Computed values

Formula; Symmetry; Case; Method; Remark; Result
trigonal SrAs₂O₆; P3̄1m, trigonal; native oxygen interstitial (Oᵢ), at the allowed chemical potentials that minimize its formation energy; r2SCAN with HSE06 band edges; -; "formation energy at the VBM for charge state +2 0.12 eV; formation energy at the VBM for charge state +1 1.19 eV; formation energy at the VBM for charge state 0 2.92 eV; formation energy at the VBM for charge state -2 11.64 eV"
AgCuAl2Te4; I-4; Te vacancy, in the growth that favours it most; r2SCAN+rVV10 with HSE06 band edges; -; "formation energy at the VBM for charge state +2 1.92 eV; formation energy at the VBM for charge state +1 2.71 eV; formation energy at the VBM for charge state 0 2.14 eV; formation energy at the VBM for charge state -1 3.38 eV; formation energy at the VBM for charge state -2 5.02 eV; formation energy at the VBM for charge state -3 7.52 eV"
tetragonal barium zirconate; I4/mcm, tetragonal; aluminum at the zirconium position (AlZr), at the allowed chemical potentials that minimize its formation energy; r2SCAN with HSE06 band edges; -; "formation energy at the VBM for charge state +3 1.11 eV; formation energy at the VBM for charge state +1 0.97 eV; formation energy at the VBM for charge state 0 1.77 eV; formation energy at the VBM for charge state -1 2.71 eV"
trigonal silicon carbide; P3m1, trigonal; missing carbon atom (VC), 1c site (2/3, 1/3, 0.95), most favorable growth conditions for the defect; r2SCAN with HSE06 band edges; -; "formation energy at the VBM for charge state +2 0.75 eV; formation energy at the VBM for charge state +1 2.38 eV; formation energy at the VBM for charge state 0 4.26 eV; formation energy at the VBM for charge state -1 7.10 eV; formation energy at the VBM for charge state -2 10.00 eV"
C4H8Li2O8; P-1; C vacancy, site 2i at 0.38 0.84 0.17, in equilibrium with the phases into which the crystal would decompose; r2SCAN+rVV10 with HSE06 band edges; further charges may be stable; "formation energy at the VBM for charge state +2 -2.90 eV; formation energy at the VBM for charge state 0 0.42 eV; formation energy at the VBM for charge state -1 5.39 eV; formation energy at the VBM for charge state -2 10.47 eV"
Ba3P2Se8; P21/c; interstitial Li, in the growth that favours it most; r2SCAN+rVV10 with HSE06 band edges; further charges may be stable; formation energy at the VBM for charge state +1 -0.58 eV
alpha-iron tetraphosphide; -; nitrogen at the phosphorus position (NP), Wyckoff site 4e at 0.35, 0.11, 0.15, growth conditions giving the lowest defect formation energy; r2SCAN with HSE06 band edges; -; "formation energy at the VBM for charge state +1 1.17 eV; formation energy at the VBM for charge state 0 1.75 eV; formation energy at the VBM for charge state -1 3.46 eV; formation energy at the VBM for charge state -2 6.13 eV"
ZB gallium arsenide; -; carbon at the gallium position (CGa), at the allowed chemical potentials that minimize its formation energy; r2SCAN with HSE06 band edges; -; "formation energy at the VBM for charge state +1 3.33 eV; formation energy at the VBM for charge state 0 4.20 eV; formation energy at the VBM for charge state -1 5.39 eV; formation energy at the VBM for charge state -2 7.11 eV"
orthorhombic antimony trioxide; Pccn, orthorhombic; tellurium at the antimony position (TeSb), at the allowed chemical potentials that minimize its formation energy; r2SCAN with HSE06 band edges; -; "formation energy at the VBM for charge state +1 -0.72 eV; formation energy at the VBM for charge state -1 3.63 eV; formation energy at the VBM for charge state -2 5.78 eV; formation energy at the VBM for charge state -3 7.66 eV"
trigonal Mo₂Se₃S; P3m1, trigonal; vanadium at the molybdenum position, Wyckoff position 1a at (0, 0, 0), chemical potentials most favourable to the defect; r2SCAN+rVV10 with HSE06 band edges; -; "formation energy at the VBM for charge state 0 0.44 eV; formation energy at the VBM for charge state -1 0.52 eV"
palmierite (potassium lead sulfate); -; chlorine at the oxygen position (ClO), Wyckoff position 6c at (0, 0, 0.33), growth conditions giving the defect its lowest formation energy; r2SCAN with HSE06 band edges; -; "formation energy at the VBM for charge state +1 -0.83 eV; formation energy at the VBM for charge state -1 5.08 eV"
monoclinic CaBi₂O₄; C2/c, monoclinic; missing oxygen atom (VO), 8f site at (0.1, 0.06, 0.28), most favorable growth conditions for the defect; r2SCAN with HSE06 band edges; further charges may be stable; "formation energy at the VBM for charge state +2 -3.05 eV; formation energy at the VBM for charge state +1 -0.69 eV; formation energy at the VBM for charge state 0 1.76 eV"